ordered Sn₀.₈Ge₀.₂S₀.₈Se₁.₂ [Cm], isolated sheet, 1 layer by r2SCAN+D3(BJ)-ATM -> cleavage energy 0.24 J/m2
Nb2CSTe [P3m1], sheet, 2 layers by r2SCAN+D3(BJ) -> cleavage energy 0.64 J/m2
Sn2S3Se [C2/m], sheet, 2 layers by r2SCAN+D3(BJ) -> cleavage energy 0.29 J/m2
NbMo₃S₄Se₄ [Cm], isolated sheet, 1 layer by r2SCAN+D3(BJ) -> cleavage energy 0.47 J/m2
ordered Zr₀.₇₅Ti₀.₂₅S₂ [R3̄m], isolated sheet, 3 layers by MACE-MPA-0+D3(BJ) (machine-learned potential) -> cleavage energy 0.37 J/m2
Si2Te3 [P-31m], sheet, 2 layers by rVV10 -> cleavage energy 0.42 J/m2
VSn₃S₃Se₅ [Pm], isolated sheet, 1 layer by rVV10 -> cleavage energy 0.36 J/m2
RhTeBr [P3m1], isolated sheet, 3 layers by rVV10 -> cleavage energy 0.52 J/m2